DFT results

We ran r2SCAN meta-GGA on NaInP2O7 (C2) and found that its electron effective mass m_n* (density of states) is 0.47 mₑ, its effective density of states in the conduction band at 300 K is 8.2e+18 per cm³, its energy difference between the first and second conduction bands is 3.88 eV, its effective mass of holes is 3.6 mₑ, its m*_DOS,h is 4.3 mₑ and its VB effective density of states at 300 K is 2.2e+20 per cm³.
When C30H30N8O6 (P-1) is calculated with r2SCAN+rVV10, the electron effective mass m_n* (density of states) is 6.6 mₑ, the effective density of states in the conduction band at 300 K is 4.2e+20 per cm³, the energy difference between the first and second conduction bands is 0.14 eV, the effective mass of holes is 37 mₑ, the m*_DOS,h is 12 mₑ and the VB effective density of states at 300 K is 1.1e+21 per cm³.
When zinc aluminum telluride (Fd-3m) is calculated with r2SCAN+rVV10, the electron effective mass m_n* (density of states) is 1.2 mₑ, the effective density of states in the conduction band at 300 K is 3.4e+19 per cm³, the energy difference between the first and second conduction bands is 0.00 eV, the effective mass of holes is 0.41 mₑ, the m*_DOS,h is 3.0 mₑ and the VB effective density of states at 300 K is 1.3e+20 per cm³.
We ran r2SCAN meta-GGA on K2(OH)Br (P21/m) and found that its electron effective mass m_n* (density of states) is 0.43 mₑ, its effective density of states in the conduction band at 300 K is 7.1e+18 per cm³, its energy difference between the first and second conduction bands is 1.83 eV, its effective mass of holes is 16 mₑ, its m*_DOS,h is 13 mₑ and its VB effective density of states at 300 K is 1.1e+21 per cm³.
We ran r2SCAN+rVV10 on KAgHfSe2S (P21/m) and found that its electron effective mass m_n* (density of states) is 0.88 mₑ, its effective density of states in the conduction band at 300 K is 2.1e+19 per cm³, its energy difference between the first and second conduction bands is 0.27 eV, its effective mass of holes is 0.68 mₑ, its m*_DOS,h is 1.2 mₑ and its VB effective density of states at 300 K is 3.5e+19 per cm³.
When the terbium zirconium selenide Tb2ZrSe5 (Pnma) is calculated with r2SCAN meta-GGA, the electron effective mass m_n* (density of states) is 0.85 mₑ, the effective density of states in the conduction band at 300 K is 2e+19 per cm³, the energy difference between the first and second conduction bands is 0.21 eV, the effective mass of holes is 0.58 mₑ, the m*_DOS,h is 0.56 mₑ and the VB effective density of states at 300 K is 1.1e+19 per cm³.
When Cr(BF4)Cl (C2/m) is calculated with r2SCAN+U+rVV10, the electron effective mass m_n* (density of states) is 18 mₑ, the effective density of states in the conduction band at 300 K is 1.8e+21 per cm³, the energy offset of the next same-spin conduction band is 1.93 eV, the effective mass of holes is 14 mₑ, the m*_DOS,h is 22 mₑ and the VB effective density of states at 300 K is 2.6e+21 per cm³.
When PbSn2Se2S (Fmm2) is calculated with r2SCAN+rVV10, the electron effective mass m_n* (density of states) is 1.2 mₑ, the effective density of states in the conduction band at 300 K is 3.2e+19 per cm³, the energy difference between the first and second conduction bands is 0.16 eV, the effective mass of holes is 0.19 mₑ, the m*_DOS,h is 0.65 mₑ and the VB effective density of states at 300 K is 1.3e+19 per cm³.
When intermetallic Ca3LaBi3 (P213) is calculated with r2SCAN+rVV10, the electron effective mass m_n* (density of states) is 7.1 mₑ, the effective density of states in the conduction band at 300 K is 4.8e+20 per cm³, the energy difference between the first and second conduction bands is 0.00 eV, the effective mass of holes is 0.33 mₑ, the m*_DOS,h is 0.61 mₑ and the VB effective density of states at 300 K is 1.2e+19 per cm³.
We ran r2SCAN+rVV10 on the rubidium potassium calcium arsenide RbKCa2As2 (P4mm) and found that its electron effective mass m_n* (density of states) is 0.27 mₑ, its effective density of states in the conduction band at 300 K is 3.6e+18 per cm³, its energy difference between the first and second conduction bands is 0.90 eV, its effective mass of holes is 2.7 mₑ, its m*_DOS,h is 2.6 mₑ and its VB effective density of states at 300 K is 1e+20 per cm³.
We ran r2SCAN+U on the francium rubidium molybdenum fluoride Fr2RbMoF6 (Fm-3m) and found that its electron effective mass m_n* (density of states) is 0.26 mₑ, its effective density of states in the conduction band at 300 K is 3.3e+18 per cm³, its energy offset of the next same-spin conduction band is 1.25 eV, its energy offset to the CBM of the other spin channel is 0.14 eV, its effective mass of holes is 40 mₑ and its m*_DOS,h is 32 mₑ.
We ran r2SCAN meta-GGA on K2BiIO6 (Fm-3m) and found that its electron effective mass m_n* (density of states) is 0.77 mₑ, its effective density of states in the conduction band at 300 K is 1.7e+19 per cm³, its energy difference between the first and second conduction bands is 4.50 eV, its effective mass of holes is 0.65 mₑ, its m*_DOS,h is 2.6 mₑ and its VB effective density of states at 300 K is 1.1e+20 per cm³.
When Sr3AsP2 (P-62m) is calculated with r2SCAN+rVV10, the electron effective mass m_n* (density of states) is 0.50 mₑ, the effective density of states in the conduction band at 300 K is 8.7e+18 per cm³, the energy difference between the first and second conduction bands is 0.14 eV, the effective mass of holes is 0.66 mₑ, the m*_DOS,h is 1.0 mₑ and the VB effective density of states at 300 K is 2.7e+19 per cm³.
We ran r2SCAN+rVV10 on RhTe6I3 (R-3c) and found that its electron effective mass m_n* (density of states) is 0.72 mₑ, its effective density of states in the conduction band at 300 K is 1.5e+19 per cm³, its energy difference between the first and second conduction bands is 0.33 eV, its effective mass of holes is 0.52 mₑ, its m*_DOS,h is 2.6 mₑ and its VB effective density of states at 300 K is 1.1e+20 per cm³.
We ran r2SCAN meta-GGA on LiY2TaO6 (R3) and found that its electron effective mass m_n* (density of states) is 13 mₑ, its effective density of states in the conduction band at 300 K is 1.1e+21 per cm³, its energy difference between the first and second conduction bands is 0.01 eV, its effective mass of holes is 7.8 mₑ, its m*_DOS,h is 25 mₑ and its VB effective density of states at 300 K is 3.2e+21 per cm³.
When V2O4F (Cc) is calculated with r2SCAN+U, the electron effective mass m_n* (density of states) is 6.6 mₑ, the effective density of states in the conduction band at 300 K is 4.3e+20 per cm³, the energy offset of the next same-spin conduction band is 0.01 eV, the effective mass of holes is 33 mₑ, the m*_DOS,h is 16 mₑ and the VB effective density of states at 300 K is 1.6e+21 per cm³.
When the gadolinium silver zinc phosphide GdAgZnP2 (P3m1) is calculated with r2SCAN meta-GGA, the electron effective mass m_n* (density of states) is 1.2 mₑ, the effective density of states in the conduction band at 300 K is 3.5e+19 per cm³, the energy offset of the next same-spin conduction band is 0.00 eV, the effective mass of holes is 0.33 mₑ, the m*_DOS,h is 0.66 mₑ and the VB effective density of states at 300 K is 1.3e+19 per cm³.
We ran r2SCAN meta-GGA on Ca4MgAl2Si3O14 (P1) and found that its electron effective mass m_n* (density of states) is 0.48 mₑ, its effective density of states in the conduction band at 300 K is 8.5e+18 per cm³, its energy difference between the first and second conduction bands is 1.52 eV, its effective mass of holes is 5.5 mₑ, its m*_DOS,h is 9.2 mₑ and its VB effective density of states at 300 K is 7e+20 per cm³.
We ran r2SCAN meta-GGA on Bi2Ga2Al2O9 (Pbam) and found that its electron effective mass m_n* (density of states) is 0.67 mₑ, its effective density of states in the conduction band at 300 K is 1.4e+19 per cm³, its energy difference between the first and second conduction bands is 0.80 eV, its effective mass of holes is 2.3 mₑ, its m*_DOS,h is 3.4 mₑ and its VB effective density of states at 300 K is 1.6e+20 per cm³.
We ran r2SCAN meta-GGA on Cu2(SO4)3 (R-3) and found that its electron effective mass m_n* (density of states) is 7.8 mₑ, its effective density of states in the conduction band at 300 K is 5.5e+20 per cm³, its energy offset of the next same-spin conduction band is 0.00 eV, its effective mass of holes is 7.0 mₑ, its m*_DOS,h is 4.0 mₑ and its VB effective density of states at 300 K is 2e+20 per cm³.
When the indium niobium fluoride InNbF5 (Imma) is calculated with r2SCAN meta-GGA, the electron effective mass m_n* (density of states) is 16 mₑ, the effective density of states in the conduction band at 300 K is 1.6e+21 per cm³, the energy offset of the next same-spin conduction band is 0.41 eV, the effective mass of holes is 10 mₑ, the m*_DOS,h is 13 mₑ and the VB effective density of states at 300 K is 1.1e+21 per cm³.
We ran r2SCAN meta-GGA on Li2EuGeSeS3 (Cm) and found that its electron effective mass m_n* (density of states) is 0.47 mₑ, its effective density of states in the conduction band at 300 K is 8.2e+18 per cm³, its energy offset of the next same-spin conduction band is 1.16 eV, its m*_DOS,h is 42 mₑ, its VB effective density of states at 300 K is 6.8e+21 per cm³ and its valence-band separation E_v1 − E_v2 within the VBM spin channel is 0.00 eV.
We ran r2SCAN meta-GGA on SrLa4Al4TiO15 (Pmma) and found that its electron effective mass m_n* (density of states) is 2.7 mₑ, its effective density of states in the conduction band at 300 K is 1.1e+20 per cm³, its energy difference between the first and second conduction bands is 0.02 eV, its effective mass of holes is 2.5 mₑ, its m*_DOS,h is 4.9 mₑ and its VB effective density of states at 300 K is 2.7e+20 per cm³.
We ran r2SCAN+U on Ni13Al4Sb2Si2O28 (C2/m) and found that its electron effective mass m_n* (density of states) is 1.3 mₑ, its effective density of states in the conduction band at 300 K is 3.7e+19 per cm³, its energy offset of the next same-spin conduction band is 0.08 eV, its energy offset to the CBM of the other spin channel is 0.15 eV, its effective mass of holes is 10 mₑ and its m*_DOS,h is 6.1 mₑ.
We ran r2SCAN+rVV10 on the strontium telluride SrTe2 (Pnma) and found that its electron effective mass m_n* (density of states) is 1.1 mₑ, its effective density of states in the conduction band at 300 K is 2.8e+19 per cm³, its energy difference between the first and second conduction bands is 0.00 eV, its effective mass of holes is 0.45 mₑ, its m*_DOS,h is 1.3 mₑ and its VB effective density of states at 300 K is 3.8e+19 per cm³.
When the strontium uranium oxide Sr6UO8 (Fm-3m) is calculated with r2SCAN+U, the electron effective mass m_n* (density of states) is 0.73 mₑ, the effective density of states in the conduction band at 300 K is 1.6e+19 per cm³, the energy offset of the next same-spin conduction band is 0.00 eV, the energy offset to the CBM of the other spin channel is 0.07 eV, the effective mass of holes is 15 mₑ and the m*_DOS,h is 4.8 mₑ.
We ran r2SCAN+U+rVV10 on the cesium thallium iron chloride Cs3TlFe2Cl8 (C2) and found that its electron effective mass m_n* (density of states) is 5.7 mₑ, its effective density of states in the conduction band at 300 K is 3.4e+20 per cm³, its energy offset of the next same-spin conduction band is 0.08 eV, its effective mass of holes is 40 mₑ, its m*_DOS,h is 16 mₑ and its VB effective density of states at 300 K is 1.6e+21 per cm³.
When AgCrP2O7 (P21/c) is calculated with r2SCAN+U, the electron effective mass m_n* (density of states) is 6.8 mₑ, the effective density of states in the conduction band at 300 K is 4.5e+20 per cm³, the energy offset of the next same-spin conduction band is 0.02 eV, the effective mass of holes is 7.1 mₑ, the m*_DOS,h is 5.5 mₑ and the VB effective density of states at 300 K is 3.3e+20 per cm³.
When the cesium titanium tungsten oxide CsTiW2O8 (C2/m) is calculated with r2SCAN+U, the electron effective mass m_n* (density of states) is 2.0 mₑ, the effective density of states in the conduction band at 300 K is 6.8e+19 per cm³, the energy offset of the next same-spin conduction band is 0.26 eV, the effective mass of holes is 24 mₑ, the m*_DOS,h is 12 mₑ and the VB effective density of states at 300 K is 1.1e+21 per cm³.
We ran r2SCAN meta-GGA on Cu3B2P2O9(HPO4)(OH)2 (Cc) and found that its electron effective mass m_n* (density of states) is 7.6 mₑ, its effective density of states in the conduction band at 300 K is 5.2e+20 per cm³, its energy offset of the next same-spin conduction band is 0.00 eV, its energy offset to the CBM of the other spin channel is 0.12 eV, its effective mass of holes is 36 mₑ and its m*_DOS,h is 11 mₑ.
We ran r2SCAN meta-GGA on α-cristobalite beryllium fluoride and found that its electron effective mass m_n* (density of states) is 0.67 mₑ, its effective density of states in the conduction band at 300 K is 1.4e+19 per cm³, its energy difference between the first and second conduction bands is 3.03 eV, its effective mass of holes is 6.6 mₑ, its m*_DOS,h is 5.7 mₑ and its VB effective density of states at 300 K is 3.4e+20 per cm³.
We ran r2SCAN+rVV10 on Ba2GeS4 (Ama2) and found that its electron effective mass m_n* (density of states) is 0.64 mₑ, its effective density of states in the conduction band at 300 K is 1.3e+19 per cm³, its energy difference between the first and second conduction bands is 0.34 eV, its effective mass of holes is 1.6 mₑ, its m*_DOS,h is 1.6 mₑ and its VB effective density of states at 300 K is 5.3e+19 per cm³.